Simulation summary

With r2SCAN, we obtain for HfFeP (space group P-62m, hexagonal) a bulk resistivity times mean free path along the axis where the product is largest of 75.4 ×10⁻¹⁶ Ω m².
Calculations on ZrTi2Ge (space group Cmcm) with r2SCAN yield a bulk resistivity times mean free path along the axis where the product is largest of 31.2 ×10⁻¹⁶ Ω m².
Calculations on BaMg₅Zn₂ (space group Immm, orthorhombic) with r2SCAN yield a bulk resistivity times mean free path along the axis where the product is largest of 18.6 ×10⁻¹⁶ Ω m².
Calculations on BaSrCuGe3 (space group Fmmm) with r2SCAN yield a bulk resistivity times mean free path along the axis where the product is largest of 141 ×10⁻¹⁶ Ω m².